DFT results

r2SCAN+rVV10 gives Ga$_{2}$Se$_{5}$ (C2/m, #12) an electron mass within layers of 0.22 m_e, an electron density of states mass of 0.47 m_e, an effective density of conduction states at 300 K of 8.1e+18 per cm³, a distance to the next conduction band of 0.31 eV, a hole mass of 0.75 m_e and a hole mass within layers of 0.55 m_e. r2SCAN+rVV10 predicts that PdTiSe2 (C2/m, No. 12) has an electron mass within layers of 1.1 m_e, an electron density of states mass of 2.1 m_e, an effective density of conduction states at 300 K of 7.5e+19 per cm³, a distance to the next conduction band of 0.11 eV, a hole mass of 0.60 m_e and a hole mass within layers of 0.47 m_e. r2SCAN+rVV10 predicts that NH$_{4}$BAsO$_{4}$F (Cc, #9) has an electron mass within layers of 0.64 m_e, an electron density of states mass of 0.64 m_e, an effective density of conduction states at 300 K of 1.3e+19 per cm³, a distance to the next conduction band of 0.48 eV, a hole mass of 26 m_e and a hole mass within layers of 22 m_e. r2SCAN+rVV10 gives SmSeCl (Pmmn) an electron mass within layers of 0.78 m_e, an electron density of states mass of 1.5 m_e, an effective density of conduction states at 300 K of 4.6e+19 per cm³, a distance to the next conduction band of 0.00 eV, a hole mass of 0.46 m_e and a hole mass within layers of 0.31 m_e. r2SCAN+rVV10 gives C5H3CdN5O2 (P21/c) an electron mass within layers of 12 m_e, an electron density of states mass of 8.5 m_e, an effective density of conduction states at 300 K of 6.3e+20 per cm³, a distance to the next conduction band of 0.00 eV, a hole mass of 7.4 m_e and a hole mass within layers of 5.3 m_e.